Computed values

r2SCAN run on YbPtZn (Pnma) finished: width of hyperbolic range = 0.00 eV, mean interband ε2 from 800 to 2500 nm = 47
r2SCAN run on tetragonal Sr2MgPt4As3 (P-4m2) finished: width of hyperbolic range = 0.00 eV, mean interband ε2 from 800 to 2500 nm = 22
r2SCAN run on orthorhombic Y2NiGe3 (Pmm2) finished: width of hyperbolic range = 0.00 eV, mean interband ε2 from 800 to 2500 nm = 29
r2SCAN run on tetragonal TaNbMo (I4mm) finished: width of hyperbolic range = 0.00 eV, mean interband ε2 from 800 to 2500 nm = 35
r2SCAN run on orthorhombic Zn3Ga2Al3 (Immm) finished: width of hyperbolic range = 0.00 eV, mean interband ε2 from 800 to 2500 nm = 51
r2SCAN run on tetragonal Hf2Zr6Pd3Ag (P4/mmm) finished: width of hyperbolic range = 0.00 eV, mean interband ε2 from 800 to 2500 nm = 36
r2SCAN+rVV10 run on trigonal La6Co2Pt (P-31m) finished: width of hyperbolic range = 0.00 eV, mean interband ε2 from 800 to 2500 nm = 39
r2SCAN run on orthorhombic Sr2Pt4Zn5 (Fmmm) finished: width of hyperbolic range = 0.00 eV, mean interband ε2 from 800 to 2500 nm = 36
r2SCAN run on SrCaCu2Ge2 (P-3m1) finished: width of hyperbolic range = 0.12 eV, mean interband ε2 from 800 to 2500 nm = 13
r2SCAN run on tetragonal YAgAl3 (I4mm) finished: width of hyperbolic range = 0.13 eV, mean interband ε2 from 800 to 2500 nm = 37
r2SCAN run on tetragonal NiPdPt2 (P4/mmm) finished: width of hyperbolic range = 0.00 eV, mean interband ε2 from 800 to 2500 nm = 56
r2SCAN run on monoclinic YAu3Al (P2_1/m) finished: width of hyperbolic range = 0.00 eV, mean interband ε2 from 800 to 2500 nm = 45
r2SCAN run on orthorhombic MgHfPt2 (Cmcm) finished: width of hyperbolic range = 0.00 eV, mean interband ε2 from 800 to 2500 nm = 35
r2SCAN run on tetragonal Ca2Pt3AuGa4 (P-4m2) finished: width of hyperbolic range = 0.00 eV, mean interband ε2 from 800 to 2500 nm = 49
r2SCAN run on tetragonal La2O (P4/mmm) finished: width of hyperbolic range = 0.00 eV, mean interband ε2 from 800 to 2500 nm = 36
r2SCAN run on monoclinic Ca2Ni2Ir (C2/c) finished: width of hyperbolic range = 0.00 eV, mean interband ε2 from 800 to 2500 nm = 30